First-principles data

the La-Ni-Au compound LaNi$_4$Au$_8$ (I4/mmm, tetragonal) was studied in DFT (r2SCAN), where its hull distance equals 42 meV atom⁻¹, its cohesive energy E$_c$ equals 4.06 eV/atom, its D(E$_F$) equals 0.49 per eV per atom, its unrenormalised electronic heat capacity coefficient equals 15.1 mJ/(mol K²), its ρ$_{calc}$ equals 14.98 g/cm^3 and its ΔE$_f$ with SOC equals -0.232 eV/atom.